DFT results

| formula | symmetry | case | method | remark | result | lab value |
|---|---|---|---|---|---|---|
| SrZn3Ga | I4mm, No. 107 | - | r2SCAN meta-GGA | - | energy above hull 22 meV/atom; cohesive energy 2.14 eV/atom; states at Fermi level 0.42 per eV per atom; unenhanced Sommerfeld coefficient 4.95 mJ/(mol K²); density 5.85 g/cm³ | - |
| V4NiGa | Cmmm, No. 65 | (010) slab, slab thickness = 12.4 Å | PBEsol+DMFT | - | electronic heat capacity coefficient γ 24.174 mJ/(mol K²) | - |
| CoCuAl | P21/m | (100) surface, 7.7 Å film | PBEsol+DMFT | - | electronic heat capacity coefficient γ 36.06 mJ/(mol K²) | - |
| K3Ag2MgF9 | P4/mmm, No. 123 | - | r2SCAN meta-GGA | - | energy above hull 29 meV/atom; cohesive energy 3.72 eV/atom; states at Fermi level 0.21 per eV per atom; unenhanced Sommerfeld coefficient 7.3 mJ/(mol K²); density 3.88 g/cm³ | - |
| Ni7Cu5 | Pmm2, No. 25 | - | PBEsol+DMFT | - | electronic heat capacity coefficient γ 94.84 mJ/(mol K²) | - |
| Ti6In2N | P-3m1, No. 164 | - | PBEsol+DMFT | - | electronic heat capacity coefficient γ 38.826 mJ/(mol K²) | - |
| Ti2Bi3Sb | Fmm2 | - | r2SCAN meta-GGA | - | energy above hull 59 meV/atom; cohesive energy 3.34 eV/atom; states at Fermi level 0.29 per eV per atom; unenhanced Sommerfeld coefficient 4.08 mJ/(mol K²); density 9.85 g/cm³; formation energy with spin-orbit coupling -0.179 eV/atom | - |
| Zr3VIn2C2 | P3m1, No. 156 | - | PBEsol+DMFT | - | electronic heat capacity coefficient γ 9.280 mJ/(mol K²) | - |
| BaMn2NAs | I4mm | - | PBEsol+DMFT | - | electronic heat capacity coefficient γ 79.15 mJ/(mol K²) | - |
| VWB2 | Pmc2_1, No. 26 | - | r2SCAN meta-GGA | - | energy above hull 14 meV/atom; cohesive energy 6.94 eV/atom; states at Fermi level 0.44 per eV per atom; unenhanced Sommerfeld coefficient 4.16 mJ/(mol K²); density 11 g/cm³; formation energy with spin-orbit coupling -0.673 eV/atom | - |
| NdPdCd2 | Cmcm, No. 63 | - | r2SCAN meta-GGA | - | energy above hull 0.0 meV/atom; states at Fermi level 0.40 per eV per atom; unenhanced Sommerfeld coefficient 3.80 mJ/(mol K²); density 8.78 g/cm³ | - |
| NiPd2 | C2/m, No. 12 | - | r2SCAN meta-GGA | - | energy above hull 30 meV/atom; cohesive energy 4.27 eV/atom; states at Fermi level 0.66 per eV per atom; unenhanced Sommerfeld coefficient 4.65 mJ/(mol K²); density 10.88 g/cm³ | - |
| Sc3Au4Ge2Si2 | Immm, No. 71 | - | r2SCAN meta-GGA | - | energy above hull 80 meV/atom; cohesive energy 4.49 eV/atom; states at Fermi level 0.21 per eV per atom; unenhanced Sommerfeld coefficient 5.5 mJ/(mol K²); density 9.48 g/cm³; formation energy with spin-orbit coupling -0.619 eV/atom | - |
| Na2LiIrO4 | P2/m, No. 10 | - | r2SCAN meta-GGA | - | isochoric heat capacity (50 K) 16.8 J/(mol K); isochoric heat capacity (100 K) 58.4 J/(mol K); isochoric heat capacity (200 K) 124.0 J/(mol K); isochoric heat capacity (298 K) 156.0 J/(mol K); isochoric heat capacity (600 K) 186.4 J/(mol K); isochoric heat capacity (1000 K) 194.4 J/(mol K) | - |
| Hf3TiCN3 | P3m1, No. 156 | - | PBEsol+DMFT | - | electronic heat capacity coefficient γ 5.496 mJ/(mol K²) | - |
| Tl3Cu2MnBr9 | P-3m1, No. 164 | - | r2SCAN+U+rVV10 | - | energy above hull 39 meV/atom; states at Fermi level 0.17 per eV per atom; unenhanced Sommerfeld coefficient 6.1 mJ/(mol K²); density 6.24 g/cm³; formation energy with spin-orbit coupling -0.731 eV/atom | - |
| AgInGa2 | C2/m, No. 12 | - | r2SCAN meta-GGA | - | energy above hull 111 meV/atom; cohesive energy 2.66 eV/atom; states at Fermi level 0.32 per eV per atom; unenhanced Sommerfeld coefficient 3.04 mJ/(mol K²); density 7.42 g/cm³ | - |
| La2Rh6P | Fm-3m | - | r2SCAN meta-GGA | - | energy above hull 0.0 meV/atom; cohesive energy 5.67 eV/atom; states at Fermi level 0.92 per eV per atom; unenhanced Sommerfeld coefficient 19.44 mJ/(mol K²); density 9.91 g/cm³ | - |
| rock-salt SrSe | Fm-3m | - | DFT-LDA | - | mean linear thermal expansion coefficient at 300 K 13.33 10⁻⁶/K; mean Grüneisen parameter at 300 K 1.437; heat capacity at constant pressure at 300 K 49.22 J/(mol K); entropy at 298.15 K 79.36 J/(mol K) | - |
| glassy Sb3Te7 | - | - | r2SCAN+rVV10 | a learned potential made the glass | vibrational entropy at 300 K 6.16 k_B per atom; zero-point energy 16.4 meV/atom | - |
| BiAlIrO6 | P-31c | - | r2SCAN meta-GGA | - | isochoric heat capacity (50 K) 30.6 J/(mol K); isochoric heat capacity (100 K) 66.6 J/(mol K); isochoric heat capacity (200 K) 129.6 J/(mol K); isochoric heat capacity (298 K) 167.4 J/(mol K); isochoric heat capacity (600 K) 207.0 J/(mol K); isochoric heat capacity (1000 K) 217.8 J/(mol K) | - |
| Zr3Ti3Zn2Si | P-62m, No. 189 | - | PBEsol+DMFT | - | electronic heat capacity coefficient γ 37.683 mJ/(mol K²) | - |
| Sc3Mn2PtGe3 | Amm2, No. 38 | - | r2SCAN meta-GGA | - | energy above hull 0.0 meV/atom; cohesive energy 4.84 eV/atom; states at Fermi level 0.37 per eV per atom; unenhanced Sommerfeld coefficient 7.92 mJ/(mol K²); density 7.06 g/cm³; formation energy with spin-orbit coupling -0.847 eV/atom | - |
| Tl5Se2I | I4/mcm, No. 140 | - | r2SCAN+rVV10 | - | vibrational entropy (50 K) 144.0 J/(mol K); vibrational entropy (100 K) 263.2 J/(mol K); vibrational entropy (200 K) 396.0 J/(mol K); vibrational entropy (298 K) 475.2 J/(mol K); vibrational entropy (600 K) 613.6 J/(mol K); vibrational entropy (1000 K) 716.0 J/(mol K) | standard entropy 449 J/(mol K) (298 K, EMF) |
| Sc6RuSe2 | P-62m, No. 189 | - | PBEsol+DMFT | - | electronic heat capacity coefficient γ 17.613 mJ/(mol K²) | - |
| PdAu6Al | Amm2, No. 38 | - | r2SCAN meta-GGA | - | energy above hull 43 meV/atom; cohesive energy 3.72 eV/atom; states at Fermi level 0.29 per eV per atom; unenhanced Sommerfeld coefficient 5.52 mJ/(mol K²); density 16.25 g/cm³; formation energy with spin-orbit coupling -0.197 eV/atom | - |
| V2CS | R-3m | - | r2SCAN meta-GGA | - | energy above hull 170 meV/atom; cohesive energy 5.77 eV/atom; states at Fermi level 0.43 per eV per atom; unenhanced Sommerfeld coefficient 4.04 mJ/(mol K²); density 5.25 g/cm³ | - |
| La2Zn5In3 | Ibam | - | r2SCAN meta-GGA | - | energy above hull 20 meV/atom; cohesive energy 2.70 eV/atom; states at Fermi level 0.30 per eV per atom; unenhanced Sommerfeld coefficient 7.1 mJ/(mol K²); density 7.17 g/cm³ | - |
| Fr2TlCuBr6 | Fm-3m, No. 225 | - | r2SCAN+rVV10 | - | energy above hull 0.0 meV/atom; states at Fermi level 0.30 per eV per atom; unenhanced Sommerfeld coefficient 7.1 mJ/(mol K²); density 6.17 g/cm³; formation energy with spin-orbit coupling -1.176 eV/atom | - |
| CsRb2AuO | P4/mmm, No. 123 | - | r2SCAN+rVV10 | - | energy above hull 56 meV/atom; cohesive energy 2.57 eV/atom; states at Fermi level 0.14 per eV per atom; unenhanced Sommerfeld coefficient 1.70 mJ/(mol K²); density 5.05 g/cm³; formation energy with spin-orbit coupling -0.727 eV/atom | - |
| amorphous Zr62Nb24Hf14 oxide | - | - | r2SCAN+rVV10 | a learned potential made the glass | vibrational entropy at 300 K 2.26 k_B per atom; zero-point energy 69.6 meV/atom | - |
| InAlBP3 | Cm, No. 8 | - | PET-OMAD-S (machine-learned potential) | - | lowest optical phonon at the zone centre (negative if imaginary) 93.02 cm⁻¹; mean linear thermal expansion coefficient at 300 K 4.031 10⁻⁶/K; mean Grüneisen parameter at 300 K 0.607; heat capacity at constant pressure at 300 K 120.66 J/(mol K); entropy at 298.15 K 133.74 J/(mol K) | - |